{"formula": "Zn2EuAs2", "sg": "P-3m1, #164", "xc": "r2SCAN", "plasma frequency [eV]": 1.05, "rms Fermi velocity [×10⁵ m/s]": 3.27, "resistivity times mean free path [×10⁻¹⁶ Ω m²]": 165, "lowest plasma frequency [eV]": 0.52, "highest plasma frequency [eV]": 1.23, "resistivity times mean free path along best axis [×10⁻¹⁶ Ω m²]": 126}
{"formula": "NiGeSe", "sg": "P21/c", "xc": "r2SCAN", "elastic constant (C44) [GPa]": 68.4, "elastic constant (C55) [GPa]": 38.5, "elastic constant (C66) [GPa]": 65.1, "elastic constant (C15) [GPa]": 13.9, "elastic constant (C25) [GPa]": 2.2, "elastic constant (C35) [GPa]": -20.0}
{"formula": "PuOF", "sg": "P4/nmm, #129", "xc": "BEEF-vdW", "remark": "doubtful", "density of states within about 0.4 eV of the Fermi level [states/eV per atom]": 1.326, "spin polarisation near the Fermi level [%]": 100}
{"formula": "Tl2SrO2", "sg": "R-3m, #166", "xc": "OFR2", "remark": "doubtful: it includes the strain energy of another functional's geometry", "formation energy [eV/atom]": -1.55}